Computed values

triclinic BaFe2Nb4O14 (space group P-1) by r2SCAN+U -> maximum integrated spin magnetization within an atomic sphere 4.01 μB
tetragonal Cs2USe2Br2 (space group I4/mmm) by r2SCAN+rVV10 -> maximum integrated spin magnetization within an atomic sphere 2.01 μB
rhombohedral Ni3RhSe6 (space group R3) by r2SCAN -> maximum integrated spin magnetization within an atomic sphere 0.77 μB
orthorhombic sodium vanadyl phosphate (NaVO(PO4)) (space group Pnma) by r2SCAN+U -> maximum integrated spin magnetization within an atomic sphere 0.73 μB, energy by which the best altermagnetic configuration is favored over the best non-altermagnetic one -3.3 meV per magnetic atom
CsCoNp2S4 (space group Cmcm) by r2SCAN -> maximum integrated spin magnetization within an atomic sphere 3.61 μB
NiS3O9 (space group Cc) by r2SCAN+U -> maximum integrated spin magnetization within an atomic sphere 1.74 μB, mean spin splitting ⟨ΔEs⟩ of the filled bands (topmost 1 eV) 0.023 eV, mean spin-splitting energy over the first 1 eV of the unoccupied bands 0.031 eV, energy by which the best altermagnetic configuration is favored over the best non-altermagnetic one 0.0 meV per magnetic atom
monoclinic KLiCuF6 (space group C2/m) by r2SCAN -> maximum integrated spin magnetization within an atomic sphere 0.57 μB, energy by which the best altermagnetic configuration is favored over the best non-altermagnetic one -0.2 meV per magnetic atom
monoclinic vanadium(III) sulfide (V2S3) (space group P21/m) by r2SCAN -> maximum integrated spin magnetization within an atomic sphere 1.62 μB
LaIrO5 (space group P-1) by r2SCAN -> maximum integrated spin magnetization within an atomic sphere 0.59 μB, energy by which the best altermagnetic configuration is favored over the best non-altermagnetic one -48 meV per magnetic atom
La2FeZnC (space group P4/mmm) by r2SCAN -> maximum integrated spin magnetization within an atomic sphere 2.04 μB
hexagonal HfV4S8 (space group P63/mmc) by r2SCAN -> maximum integrated spin magnetization within an atomic sphere 1.01 μB, energy by which the best altermagnetic configuration is favored over the best non-altermagnetic one -5.7 meV per magnetic atom
tetragonal MnIr2Pt (space group P4/mmm) by r2SCAN -> maximum integrated spin magnetization within an atomic sphere 3.70 μB
monoclinic Ag5Al2F12 (space group C2/m) by r2SCAN -> maximum integrated spin magnetization within an atomic sphere 0.46 μB
monoclinic NpTaO5 (space group C2/c) by r2SCAN+U -> maximum integrated spin magnetization within an atomic sphere 1.71 μB
orthorhombic UMnB4 (space group Pbam) by r2SCAN -> maximum integrated spin magnetization within an atomic sphere 1.66 μB, energy by which the best altermagnetic configuration is favored over the best non-altermagnetic one -4.7 meV per magnetic atom
orthorhombic LiCeAc2S5 (space group Cmc21) by r2SCAN -> maximum integrated spin magnetization within an atomic sphere 0.98 μB